{"compound": "K2MgTa2O7", "space_group": "R-3m, rhombohedral", "method": "r2SCAN meta-GGA", "holes' distance to the next band at their edge [eV]": 0.31, "electrons' least distance to the next band, among the states near their edge [eV]": 1.38, "holes' least distance to the next band, among the states near their edge [eV]": 0.14}
{"compound": "tetragonal CsAgCl2", "method": "r2SCAN meta-GGA", "holes' distance to the next band at their edge [eV]": 0.00, "electrons' least distance to the next band, among the states near their edge [eV]": 0.83, "holes' least distance to the next band, among the states near their edge [eV]": 0.00, "distance from the electrons' edge to the other spin's [eV]": 0.00, "distance from the holes' edge to the other spin's [eV]": 0.00}
{"compound": "NaNbO2", "space_group": "P-6m2, hexagonal", "method": "r2SCAN meta-GGA", "remark": "or more", "holes' distance to the next band at their edge [eV]": 3.00, "holes' least distance to the next band, among the states near their edge [eV]": 3.00}